Simulation summary

With r²SCAN, we obtain for Cu2AsPS2 (space group C2221) a ρ of 4.54 g/cm³, an energy above the convex hull of competing phases of 75 meV/atom and a cohesive energy (E_coh) of 3.52 eV/atom.

With r²SCAN, we obtain for ordered Zr₂.₅Ti₁.₅MoCu (space group P4mm, no. 99) a ρ of 6.94 g/cm³, a cohesive energy (E_coh) of 5.18 eV/atom and a total DOS at the Fermi energy of 1.067 per eV per atom.

Calculations on Na₂Sm₃Hg₂Tl₂ (space group I4/mmm, no. 139) with r²SCAN yield a ρ of 8.65 g/cm³ and a total DOS at the Fermi energy of 0.619 per eV per atom.

Calculations on Zr₅B₆H₄ (space group R3̄m, no. 166) with GGA-PBE yield a ρ of 5.93 g/cm³, an energy above the convex hull of competing phases of 9 meV/atom, a cohesive energy (E_coh) of 6.00 eV/atom and a total DOS at the Fermi energy of 0.12 per eV per atom.

Calculations on Co₂O₂(OH)₂·H₂O (space group P1, no. 1) with r²SCAN+rVV10 yield a ρ of 4.27 g/cm³, an energy above the convex hull of competing phases of 28 meV/atom and a cohesive energy (E_coh) of 4.25 eV/atom.

With r²SCAN, we obtain for CdSiAsP (space group I212121) a ρ of 4.54 g/cm³, an energy above the convex hull of competing phases of 6 meV/atom and a cohesive energy (E_coh) of 3.24 eV/atom.

With GGA-PBE, we obtain for Ta₃Re₂Ir (space group P3̄m1, no. 164) a ρ of 18.69 g/cm³, an energy above the convex hull of competing phases of 120 meV/atom, a cohesive energy (E_coh) of 8.26 eV/atom and a total DOS at the Fermi energy of 1.03 per eV per atom.

Calculations on NaCa₂ReO₆ (space group R3̄, no. 148) with r²SCAN yield a ρ of 5.02 g/cm³, an energy above the convex hull of competing phases of 44 meV/atom and a cohesive energy (E_coh) of 5.46 eV/atom.

Calculations on PtZnSi (space group Pnma, no. 62) with r²SCAN yield a ρ of 10.76 g/cm³, a cohesive energy (E_coh) of 4.43 eV/atom and a total DOS at the Fermi energy of 0.209 per eV per atom.

Calculations on CoCl₂ (space group Fm3̄m, no. 225) with r²SCAN+rVV10 yield a ρ of 3.84 g/cm³, an energy above the convex hull of competing phases of 368 meV/atom and a cohesive energy (E_coh) of 3.24 eV/atom. In experiments on CoCl2 (R-3m), the density is 3.37 g/cm³ (298 K) and the cohesive energy is 3.42 eV per atom (heats of formation).

With r²SCAN, we obtain for Hf₅GaSn₃ (space group P6₃/mcm, no. 193) a ρ of 11.77 g/cm³, an energy above the convex hull of competing phases of -57 meV/atom, a cohesive energy (E_coh) of 5.47 eV/atom and a total DOS at the Fermi energy of 0.53 per eV per atom.

Calculations on Rb₂PbCl₆ (space group Fm3̄m, no. 225) with r²SCAN+rVV10 yield a ρ of 3.78 g/cm³, an energy above the convex hull of competing phases of -46 meV/atom and a cohesive energy (E_coh) of 3.04 eV/atom.

Calculations on ordered In₀.₅Al₀.₅Se (space group I4̄m2, no. 119) with r²SCAN yield a ρ of 4.80 g/cm³, an energy above the convex hull of competing phases of 125 meV/atom and a cohesive energy (E_coh) of 3.48 eV/atom.

Calculations on LaTeF (space group P-6m2) with r²SCAN yield a ρ of 6.48 g/cm³ and a cohesive energy (E_coh) of 5.43 eV/atom.

With r²SCAN+U, we obtain for ZnCoFe₄O₈ (space group F4̄3m, no. 216) a ρ of 5.23 g/cm³ and an energy above the convex hull of competing phases of 6 meV/atom.

Calculations on SnI₂Cl₆ (space group P1̄, no. 2) with rev-vdW-DF2 yield a ρ of 3.47 g/cm³.

Calculations on LiAuF2 (space group P42/mcm) with r²SCAN yield a ρ of 6.59 g/cm³, an energy above the convex hull of competing phases of 159 meV/atom and a cohesive energy (E_coh) of 3.55 eV/atom.

With r²SCAN+rVV10, we obtain for Li₂Mg₄NiMnO₈ (space group I4/mmm, no. 139) a ρ of 4.26 g/cm³, an energy above the convex hull of competing phases of 110 meV/atom and a cohesive energy (E_coh) of 5.03 eV/atom.

Calculations on ThCuSnH (space group P3m1, no. 156) with r²SCAN yield a ρ of 9.55 g/cm³, an energy above the convex hull of competing phases of -46 meV/atom, a cohesive energy (E_coh) of 4.43 eV/atom and a total DOS at the Fermi energy of 0.01 per eV per atom.

Calculations on LaYO3 (space group R3c) with r²SCAN yield a ρ of 5.82 g/cm³, an energy above the convex hull of competing phases of 30 meV/atom and a cohesive energy (E_coh) of 7.06 eV/atom.

Calculations on β-NiS with r²SCAN yield a ρ of 5.43 g/cm³, a cohesive energy (E_coh) of 4.26 eV/atom and a total DOS at the Fermi energy of 0.38 per eV per atom. In experiments on NiS (R3m), the density is 5.25 g/cm³ (millerite) and the cohesive energy is 4.12 eV per atom (millerite).

Calculations on KYTi₂O₆ (space group Pmc2₁, no. 26) with r²SCAN+U yield a ρ of 4.58 g/cm³ and an energy above the convex hull of competing phases of 7 meV/atom.

With r²SCAN, we obtain for Fe₂TiAl (space group Fm3̄m, no. 225) a ρ of 6.38 g/cm³ and a total DOS at the Fermi energy of 0.78 per eV per atom.

With r²SCAN, we obtain for Zr₂AgB₂ (space group P6₃/mmc, no. 194) a ρ of 7.11 g/cm³, an energy above the convex hull of competing phases of 98 meV/atom, a cohesive energy (E_coh) of 5.92 eV/atom and a total DOS at the Fermi energy of 0.50 per eV per atom.

With r²SCAN, we obtain for LaFeGe₃ (space group I4mm, no. 107) a ρ of 7.13 g/cm³, an energy above the convex hull of competing phases of 30 meV/atom, a cohesive energy (E_coh) of 4.49 eV/atom and a total DOS at the Fermi energy of 0.32 per eV per atom.

With vdW-DF-cx, we obtain for LiAuS (space group Cmme, no. 67) a ρ of 6.95 g/cm³.

Calculations on Pb2HgO2Br2 (space group C2/m) with rev-vdW-DF2 yield a ρ of 8.15 g/cm³.

With vdW-DF2, we obtain for PtSnI6 (space group R3) a ρ of 5.18 g/cm³.

Calculations on K2LiCuH6 (space group Fm-3m) with r²SCAN yield a ρ of 2.24 g/cm³, a cohesive energy (E_coh) of 2.20 eV/atom and a total DOS at the Fermi energy of 0.25 per eV per atom.

Calculations on Ba₂NbMoO₆ (space group Fm3̄m, no. 225) with HSE06 yield a ρ of 6.81 g/cm³.

Calculations on KAg₃Mn(CN)₆ (space group P312, no. 149) with r²SCAN yield a ρ of 2.93 g/cm³, an energy above the convex hull of competing phases of 296 meV/atom and a cohesive energy (E_coh) of 4.99 eV/atom.

With r²SCAN+rVV10, we obtain for RbSnI₃ (space group P2₁3, no. 198) a ρ of 3.92 g/cm³ and a cohesive energy (E_coh) of 2.69 eV/atom.